First-principles data

compound  space group  theory  linear dichroism at the F 1s absorption edge [Mb]  redshift of the first fluorine K-edge peak from the conduction band onset by the Bethe-Salpeter equation [eV]
trigonal caesium hexafluoroplatinate(IV)  #164  BSE on r2SCAN  0.42  4.5